DFT results

With r²SCAN, we obtain for the (11-20) surface of MgCrF6 (P312) (7.2 Å film) a surface energy of 0.99 J/m^2. With r²SCAN, we obtain for the GdAg₄Cd(111) surface (F4̄3m, no. 216) a surface energy of 1.04 J/m^2. Calculations on the ordered CdS₀.₇₅Se₀.₂₅(110) surface (Pmn2₁, no. 31) (10.9 Å thin film) with r²SCAN yield a surface energy of 0.40 J/m^2. With r²SCAN, we obtain for the (111) surface of TiFe4ZnSi2 (P4/mmm) a surface energy of 2.13 J/m^2.